Computed values

When tetragonal CuZrTi₄ (space group P4/mmm, #123) is calculated with r²SCAN, the ρ0λ along c is 18.83 10⁻¹⁶ Ω m².
We ran PBEsol on Ni2AuAl (space group P4/mmm) and found that its ρ0λ along c is 23.59 10⁻¹⁶ Ω m², its Poisson's ratio (Voigt–Reuss–Hill average) is 0.300, its polycrystalline longitudinal sound velocity is 5.274 km/s, its speed of sound (shear waves, polycrystal) is 2.819 km/s and its ΘD (elastic) is 402.7 K.